DFT results

[HSE06] B5C38N5 in Cm, no. 8: theoretical band-gap energy = 0.33 eV
[r2SCAN] Ba2PtAgZn in P2_1/m, no. 11: theoretical band-gap energy = 0.00 eV
[r²SCAN+rVV10] RbGaPo2 in I4/mcm, no. 140: theoretical band-gap energy = 0.68 eV
[HSE06] Rb2La2USe6 in C2/m, no. 12: theoretical band-gap energy = 2.65 eV